AlSe in Fm-3m | DFT (r2SCAN) | volume of the unit cell 161.6 Å³ | number of atoms in the cell 8
Mg$_{4}$SiGe$_{3}$N$_{8}$ in P1, no. 1 | DFT-LDA | volume of the unit cell (16 atoms) 179.7 Å³
Cs3Sc2AlSb3H3 in R3 | hybrid DFT (HSE06) | volume of the unit cell (hexagonal axes, Z = 3) 1161 Å³
MgZr$_{8}$Al$_{2}$Pb$_{3}$SnN$_{4}$ in Pm, no. 6 | DFT (r2SCAN) | volume of the unit cell (19 atoms) 362.9 Å³